Within HSE06, LiBeP (P6₃mc) (temperature: 300, grain: 20) is found to have a component of the lattice thermal conductivity tensor along c at 300 K (DFT-HSE06, BTE) of 13.28 W/(m·K).